{"compound": "a-GeTeSe (atomic ratio Ge:Te:Se = 49:33:18)", "method": "r2SCAN+rVV10", "remark": "a learned potential made the glass", "harmonic specific heat at 500 K [J/g·K]": 0.268, "harmonic specific heat at 600 K [J/g·K]": 0.269}
{"compound": "PdP3", "space_group": "Im-3", "system": "P and Pd on each other's sites, charge: 0", "method": "r²SCAN", "swap energy ΔE_swap for two nearby atoms [eV]": 2.18}
{"compound": "GaNa3K6Sb4", "space_group": "P63/mmc, #194", "system": "Mg at the Ga position, at the allowed chemical potentials that minimize its formation energy", "method": "r2SCAN+rVV10 with HSE06 band edges", "remark": "further charges may be stable", "formation energy at the VBM for charge state +1 [eV]": 0.85, "formation energy at the VBM for charge state 0 [eV]": 0.50, "formation energy at the VBM for charge state -1 [eV]": 1.27}
{"compound": "MoNb12O33", "space_group": "P1, #1", "method": "r²SCAN", "electron polaron coupling constant α": 2.31, "electron polaron binding energy E_p [meV]": 195, "average LO phonon energy [meV]": 81}
{"compound": "Ag2MgF8", "space_group": "P21/c", "system": "at 600 K", "method": "r²SCAN", "median heat-carrier MFP [nm]": 5.4, "κ-weighted median phonon speed [km s⁻¹]": 1.9, "median relaxation time of heat-carrying phonons [ps]": 2.6}
{"compound": "Ru6Ga5P", "space_group": "Immm", "method": "r²SCAN", "cell volume per atom [A^3/atom]": 13}
{"compound": "Ta2O5", "space_group": "Pmma", "method": "r²SCAN", "hole effective mass along the b axis [m_e]": 1.1, "hole mass along the a-axis [m_e]": 2.6, "m_h* (∥ c) [m_e]": 3.3}
{"compound": "cubic spinel Ga2ZnO4", "system": "uniaxial strain ∥ [111]: -0.5%", "method": "r²SCAN", "calculated minimum vertical band gap [eV]": 3.405}
{"compound": "HfGe", "space_group": "Cmcm", "system": "(010) surface", "method": "r²SCAN", "vacuum work function [eV]": 4.4}
{"compound": "GaSi2As", "space_group": "I-42d, #122", "method": "Boltzmann equation in r2SCAN+rVV10", "fraction of the phonon thermal conductivity carried by interband tunneling at 300 K (r2SCAN BTE) [%]": 0.35, "ratio of κ_L in the most conductive direction to that in the least conductive at 300 K (Boltzmann transport, r²SCAN)": 1.21, "lowest principal lattice thermal conductivity at 300 K from the phonon Boltzmann equation with r2SCAN force constants [W m-1 K-1]": 66.34, "mean ratio of phonon line width to phonon frequency at 300 K (DFT-BTE, r2SCAN) [%]": 0.23, "average κ_lat (r2SCAN+vdW, 300 K) [W m-1 K-1]": 75.7}
{"compound": "Ir5CrMg2B2", "space_group": "P4/mbm, #127", "method": "r²SCAN", "cell volume per atom [A^3/atom]": 13}
{"compound": "InCu2RuSc4", "space_group": "R-3m, #166", "method": "r²SCAN", "CIELAB lightness": 73, "CIELAB a*": -2, "color parameter b*": -1, "C*_ab": 2}
{"compound": "rutile MnF2", "space_group": "P42/mnm", "method": "HSE", "calculated electronic band gap [eV]": 4.8, "observed": "band gap 9.0 eV (rutile)"}
{"compound": "Pd6WY", "space_group": "P4/mmm, #123", "method": "r²SCAN", "maximum magnetic moment on an individual atom [μ_B]": 0.82, "μ_0M [T]": 0.11, "Fermi-level spin polarization magnitude [%]": 82, "energy of the lowest non-ferromagnetic order relative to the ferromagnetic state [meV per magnetic atom]": 8}
{"compound": "MgTe9", "space_group": "C2, #5", "method": "r²SCAN", "cell volume per atom [A^3/atom]": 35}
{"compound": "Pd8GaSn2", "space_group": "Immm", "method": "r²SCAN", "mean Pd Bader volume [Å3]": 17.0, "mean Ga Bader volume [Å3]": 12.2, "mean Sn Bader volume [Å3]": 15.5}
{"compound": "Ga2Ag2LaSr", "space_group": "P-3m1, #164", "method": "LDA", "cell volume per atom [A^3/atom]": 23}
{"compound": "ZnPt2", "space_group": "I4/mmm, #139", "method": "r²SCAN", "partial DOS of Pt 5d states at E_F per eV and Pt atom": 0.39, "partial DOS of Zn 3d states at E_F per eV and Zn atom": 0.011}
{"compound": "LiY2OsO6", "space_group": "P21/c", "method": "r2SCAN shifted to the HSE06 gap", "static refractive index n(0)": 2.18, "ion-clamped dielectric constant": 4.77, "refractive index at a wavelength of 589 nm": 2.29, "long-wavelength birefringence": 0.099, "double refraction for 589 nm light": 0.152, "direct absorption edge (α = 1 μm⁻¹) [eV]": 2.67}
{"compound": "B-type pentoxide-type Ta2O5 (111) covered by Ni (111)", "method": "r2SCAN+rVV10", "remark": "this method failed a lab check: a work of adhesion's change between two substrates", "interfacial work of separation [J m-2]": 1.31, "work of adhesion (capped at twice the metal surface energy) [J m-2]": 1.31, "Young contact angle θ_Y [degrees]": 118}
{"compound": "Zr3AsTe3(11-20)", "space_group": "P63/m, #176", "method": "GGA-PBEsol", "vacuum work function [eV]": 4.3}
{"compound": "Sc4RuPt3", "space_group": "P4/mmm", "method": "r²SCAN", "partial DOS of Sc 3d states at E_F per eV and Sc atom": 0.37, "partial DOS of Ru 4d states at E_F per eV and Ru atom": 0.32, "partial DOS of Pt 5d states at E_F per eV and Pt atom": 0.29}
{"compound": "VSbS3", "space_group": "Pnma, #62", "method": "r2SCAN+rVV10", "μ_0M [T]": 0.23}
{"compound": "WMo5Nb2Ta4", "space_group": "I4/mmm, #139", "method": "r2SCAN+SOC", "DOS within ~0.4 eV of E_F [states/eV per atom]": 0.719}